Computed values

Pd2PTe3 [P-3m1] | MACE-MPA-0 (machine-learned potential) | cell volume V (12 atoms) 291.1 Å³
Mn2Co [Fmmm] | PBEsol | volume of the unit cell (12 atoms) 127.3 Å³
CdIn4P4Se [R3m] | r2SCAN+D3(BJ) | unit cell volume (hexagonal axes, 30 atoms) 778.8 Å³
Ca6Cu2AuBi3 [Immm] | rev-vdW-DF2 | unit cell volume 650.9 Å³ | number of formula units Z 2
MgYIr2Ga2 [P-3m1] | rev-vdW-DF2 | unit cell volume (6 atoms) 105.8 Å³
Ba2Ir2Al7Sn [P2/m] | MACE-MPA-0 (machine-learned potential) | volume of the conventional unit cell 268.9 Å³ | number of formula units Z 1 | volume per atom 22.41 Å³
ScCu7O12 [Im-3] | SevenNet-l3i5 (machine-learned potential) | volume of the unit cell (Z = 2) 385.1 Å³
TlLuP2S6 [P2_1] | r2SCAN | conventional cell volume 473.6 Å³ | number of formula units Z 2
wurtzite ZnTe [P6_3mc] | LDA | unit cell volume 108.0 Å³ | number of atoms in the cell 4
LiNp2F8 [C2/m] | r2SCAN | unit cell volume 328.7 Å³ | number of formula units Z 2
TeSeO4 [P42/n] | r2SCAN+D4 | cell volume 733.9 Å³ | number of formula units Z 8 | volume per atom 15.29 Å³
KHS [I4/m] | HSE06 | cell volume (Z = 8) 510.1 Å³ | volume per atom 21.26 Å³
CaGaAsO [P6_3mc] | MACE-MPA-0+D3(BJ) (machine-learned potential) | volume of the unit cell (8 atoms) 149.0 Å³
Ti3HfZn4 [P4/mmm] | r2SCAN | volume of the unit cell 126.5 Å³ | number of formula units Z 1
TaPt2 [I4/mmm] | PBEsol | cell volume (Z = 2) 95.53 Å³
CdAlInS2Te2 [C2] | PET-MAD-S 1.6 (machine-learned potential) | unit cell volume 414.4 Å³ | number of atoms in the cell 14
Cs4CdSc2Cl12 [R-3m] | PET-OMAD-S (machine-learned potential) | unit cell volume (hexagonal axes, 57 atoms) 1645 Å³
CuCr2O4(SO4)2 [P-1] | r2SCAN | unit cell volume 436.6 Å³ | number of formula units Z 2
Li2AsBiO6 [R3] | PBEsol | unit cell volume (hexagonal axes) 329.9 Å³ | number of atoms in the cell 30
Ir4SiGe3 [Cm] | MACE-MPA-0 (machine-learned potential) | unit cell volume 256.6 Å³ | number of formula units Z 2
ZrRuCoGa [F-43m] | MACE-MPA-0 (machine-learned potential) | unit cell volume (Z = 4) 237.3 Å³
Sn2Pt2S4TeSe3 [Cm] | r2SCAN+D3(BJ) | unit cell volume 562.6 Å³ | number of formula units Z 2 | volume per atom 23.44 Å³
Zr8LiPdAg2 [I4/mmm] | r2SCAN | volume of the unit cell (Z = 2) 499.3 Å³
Ag | PBE | cell volume V 71.12 Å³ | number of atoms in the cell 4